DFT results

Within r²SCAN+U, Sr4Ca4Mn5Fe3O24 (P1) is found to have an average Bader charge of Sr of 1.62 e, an average Bader charge of Ca of 1.62 e, an average Bader charge of Mn of 2.01 e, an average Bader charge of Fe of 1.97 e and an average Bader charge of O of -1.20 e.
Tl3Bi3TiS8 (R-3m) was studied in r²SCAN+rVV10, where its titanium electric field gradient (Vzz) equals 0.42 ×10²¹ V/m², its titanium electric field gradient (EFG) asymmetry parameter equals 0.00, its size of the Ti NMR quadrupolar coupling CQ equals 2.52 MHz and its highest NQR transition frequency for Ti equals 0.540 MHz.
Va(O)[0] in KAgP2O6 (P2_1/c) was studied in HSE06 hybrid DFT, where its net magnetic moment of the vacancy supercell relative to the pristine supercell equals 0.00 μ_B.
Within rev-vdW-DF2, ordered Mg0.5Hg0.5O (R-3m) is found to have a calculated band gap of 1.77 eV.
Within r²SCAN+rVV10, the Ta3B2 (100)/Bi2O2Se (103) interface (remark: this method failed a lab check: work of separation) is found to have an ideal work of separation (W_sep) of 3.20 J m-2.
Y3AgAl3Ge2 (P-62m) was studied in r2SCAN meta-GGA, where its yttrium electric field gradient (Vzz) equals 1.76 ×10²¹ V/m², its yttrium electric field gradient (EFG) asymmetry parameter equals 0.29, its silver electric field gradient (Vzz) equals -4.27 ×10²¹ V/m², its silver electric field gradient (EFG) asymmetry parameter equals 0.00, its aluminum electric field gradient (Vzz) equals -0.94 ×10²¹ V/m² and its aluminum electric field gradient (EFG) asymmetry parameter equals 0.71.
Sr2ZnPoO6 (C2/m) was studied in r2SCAN meta-GGA, where its average Bader charge of Sr equals 1.64 e, its average Bader charge of Zn equals 1.44 e, its average Bader charge of Po equals 2.94 e and its average Bader charge of O equals -1.28 e.
Within r2SCAN meta-GGA, BaCuZn3 (Cmcm) is found to have an ε′(633 nm) of -9.3 and an imaginary permittivity ε″ at 633 nm of 18.
Within HSE06+D3, PoSe2 (P-3m1) is found to have a calculated smallest direct band-gap energy Eg,dir of 0.60 eV and a ρ of 7.47 g/cc.
Within r²SCAN with HSE06 band edges, Va(O) in lead tetraborate (Pmn2_1) (crystallographic site 2a located at 0, 0.76, 0.39) (remark: further charges may be stable) is found to have a 0–0 transition energy for hole capture starting from charge state 0 of 3.24 eV, a dFC (hole capture, initial charge state 0) of 2.65 eV, a mean phonon energy ħω for hole capture at q = 0 of 78 meV, a Huang–Rhys factor S (lower bound, hole capture, q = 0) of 34.1 and a classical barrier for nonradiative hole capture in charge state 0 of 0.03 eV.
Within r²SCAN+SOC, La3BiO7 (Cmcm) is found to have an energy separation of the spin-split valence bands of 0.00 meV, a spin-splitting parameter α of the valence band of 0.00 eV Å, a conduction band spin-splitting energy of 0.00 meV and a CB spin-splitting coefficient α of 0.00 eV Å.
Ba2Mn2PuN6 (R-3m) was studied in HSE06 hybrid DFT, where its calculated band gap equals 0.00 eV.
zinc(II) oxide (P6_3mc) was studied in r²SCAN+SOC (remark: The undoped crystal's own electrons and holes change the coefficient by 10 μV/K or more up to 10¹⁸ per cm³ at 900 K, and the second set's often at heavier doping and lower temperature too. Those values hang on the gap, and on giving electrons and holes the same relaxation time. r2SCAN usually makes a gap too narrow. HSE06 gives these bands a gap of 2.45 eV), where its thermopower S (undoped, T = 900 K) equals -524 μV/K.
Electron transport in ZnPtTeO6 (P-31c) was studied in r²SCAN+SOC, where its peak τ-scaled power factor σS²/τ at 300 K under the constraint abs(S) ≥ 100 μV K⁻¹ equals 2.5 ×10¹⁰ W/(m K² s) and its peak τ-scaled power factor σS²/τ at 600 K under the constraint abs(S) ≥ 100 μV K⁻¹ equals 24 ×10¹⁰ W/(m K² s).
Within revTPSS, ScNbFe3Ni (R3m) is found to have a ρ of 7.76 g/cc and a DOS(EF) of 0.86 per eV per atom.
In2Te2Se (I4_1md) was studied in r²SCAN and r²SCAN+rVV10 (remark: signs depend on the cell's orientation), where its electronic contribution to the Pockels coefficient r33 equals -1.92 pm/V, its electronic contribution to the Pockels coefficient r13 equals 1.17 pm/V and its electronic contribution to the Pockels coefficient r51 equals 1.26 pm/V.
Within r²SCAN+rVV10, MnGeSe4 (P2/m) is found to have a total magnetic moment per atom of 0.00 Bohr magnetons per atom.
Within r2SCAN meta-GGA, Nb2FeB2 (P4/mbm) is found to have a partial DOS of Nb 4d states at EF per eV and Nb atom of 0.43, a partial DOS of Fe 3d states at EF per eV and Fe atom of 0.45 and a partial DOS of B 2p states at EF per eV and B atom of 0.098.
the Al (100)/SrAgP (10-12) interface was studied in r²SCAN+rVV10, where its shortest distance across the interface equals 2.44 Å and its interface dipole barrier equals 1.12 eV.
the Sr2Hf2S7(10-1) surface (C2/m) was studied in r²SCAN+rVV10, where its surface energy σ equals 0.49 J m-2.
Within r2SCAN meta-GGA, Ba2Mg3Pd2 (C2/m) is found to have an interband contribution to ε2 at 0.5 eV of 57, an interband contribution to ε2 at 0.75 eV of 51, an interband contribution to ε2 at 1 eV of 37, an interband contribution to ε2 at 1.25 eV of 26, an interband contribution to ε2 at 1.5 eV of 19 and an interband contribution to ε2 at 2 eV of 10.
Within r2SCAN meta-GGA, V2Pd9Bi (P4/mmm) is found to have a largest sphere-integrated spin magnetisation of 1.93 μ_B.
Hf3NbGa2 (Cmmm) was studied in r2SCAN meta-GGA, where its average interband contribution to Im(ε) in the 800–2500 nm range equals 35.
Within r2SCAN meta-GGA, calcium gallate (Fd-3m) is found to have a shortest Ga–O distance of 2.02 Å and a shortest Ca–O distance of 2.16 Å.
Sc5TiAl6 (Immm) was studied in r2SCAN meta-GGA, where its Drude plasma energy ħΩ_p equals 2.01 eV, its root-mean-square Fermi velocity equals 2.56 ×10⁵ m/s, its ρλ equals 35.3 ×10⁻¹⁶ Ω m², its minimum plasma frequency equals 1.90 eV, its ħω_p (max) equals 2.09 eV and its ρλ along the most favorable axis equals 33.1 ×10⁻¹⁶ Ω m².
Va(As)[0] in As2Te2S (R-3m) (As-rich conditions) was studied in r²SCAN+rVV10, where its ΔEf equals 1.51 eV.
a-Al88Y6.4Ni5.6 was studied in r2SCAN meta-GGA (remark: a learned potential made the glass), where its harmonic lattice specific heat CV at 100 K equals 0.382 kJ/(kg K), its harmonic lattice specific heat CV at 150 K equals 0.532 kJ/(kg K), its harmonic lattice specific heat CV at 200 K equals 0.614 kJ/(kg K), its harmonic lattice specific heat CV at 250 K equals 0.660 kJ/(kg K), its harmonic lattice specific heat CV at 300 K equals 0.688 kJ/(kg K) and its harmonic lattice specific heat CV at 400 K equals 0.719 kJ/(kg K).
Within r²SCAN+rVV10, Pd(111) on CaMoO4(001) (scheelite structure) is found to have an interface spacing of 1.83 Å.
Within r2SCAN meta-GGA, MgVRuRh (F-43m) is found to have an interband contribution to ε2 at 0.5 eV of 48, an interband contribution to ε2 at 0.75 eV of 48, an interband contribution to ε2 at 1 eV of 44, an interband contribution to ε2 at 1.25 eV of 43, an interband contribution to ε2 at 1.5 eV of 44 and an interband contribution to ε2 at 2 eV of 44.
Y3AsTe2 (P-3m1) (+0.75% (0001) biaxial strain) was studied in HSE06 hybrid DFT, where its lowest zone-center optical phonon frequency (negative if imaginary) equals 82.87 cm⁻¹.
Electron transport in SrPdP2O7 (Imma) was studied in HSE06+SOC (remark: The electrons are so heavy that they may hop rather than move in bands, which the calculation assumes), where its thermopower at 900 K for a doping level of 1e+18 cm⁻³ equals -764 μV/K, its thermopower at 900 K for a doping level of 1e+19 cm⁻³ equals -566 μV/K, its thermopower at 900 K for a doping level of 1e+20 cm⁻³ equals -367 μV/K and its thermopower at 900 K for a doping level of 1e+21 cm⁻³ equals -165 μV/K.
Within r2SCAN meta-GGA, ordered Mn2CoGe0.5Si0.5 (P-4m2) (remark: metallic, and in good metals electrons carry most of the heat) is found to have a Pugh's ratio B/G of 1.67, a longitudinal speed of sound of 5.69 km s⁻¹, a sound velocity vT (shear mode) of 3.28 km s⁻¹, an average sound velocity of 3.64 km s⁻¹, a characteristic Debye temperature Θ of 474 K and a glass limit of κ_lat of 1.3 W m-1 K-1.